According to G₀W₀@r2SCAN, 10H-ZnS (start: r²SCAN) has a least direct gap by G0W0 from r2SCAN of 3.68 eV and an excess of the least direct gap over the band gap by G0W0 from r2SCAN of 0.00 eV. Measurements on ZnS (cubic, F-43m) find a band gap of 3.68 eV (298 K).

At the G₀W₀@r2SCAN level, Li5MgAl3TiF20 (Cmm2) shows a least direct gap by G0W0 from r2SCAN of 9.56 eV and an excess of the least direct gap over the band gap by G0W0 from r2SCAN of 0.00 eV.

According to G₀W₀@r2SCAN, Ba₂HgSe₂ (P4₂/mcm) (start: r²SCAN) has a least direct gap by G0W0 from r2SCAN of 2.35 eV and an excess of the least direct gap over the band gap by G0W0 from r2SCAN of 0.00 eV.

According to G₀W₀@r2SCAN, Zr₆Ta₂Ir₅Ag₃Sn₆Ge₂ (I4̄3m) (start: r²SCAN) has a least direct gap by G0W0 from r2SCAN of 1.05 eV and an excess of the least direct gap over the band gap by G0W0 from r2SCAN of 0.00 eV.

According to G₀W₀@r2SCAN, CdSnAsP (Cc) (start: r²SCAN) has a least direct gap by G0W0 from r2SCAN of 0.64 eV and an excess of the least direct gap over the band gap by G0W0 from r2SCAN of 0.00 eV.